Calculations on ordered Na0.5Li0.5TaO2 (P-3m1) (temperature: 300) with Boltzmann equation in the hybrid HSE06 yield a mean phonon thermal conductivity at 300 K from Boltzmann transport with the HSE06 hybrid functional of 26.24 W/mK, a mean fractional phonon linewidth ⟨Γ/ω⟩ at T = 300 K from HSE06 of 1.6 % and a proportion of lattice thermal conductivity due to interband phonon tunnelling at 300 K (Boltzmann transport, HSE06) of 0.59 %.